Ni3B in Pnma by DFT (LDA) => magnetic moment per formula unit 0.00 μB
Cu4GaVO8 in I-4m2, no. 119 by DFT-r2SCAN (remark: another spin order may be lower) => net magnetic moment 4.00 μB per formula unit
SrRu3O12 in R3c, no. 161 by DFT-r2SCAN => net moment per formula unit 2.00 μB
Co3PdNi4 in C2/m by AM05 => magnetic moment per formula unit 7.99 μB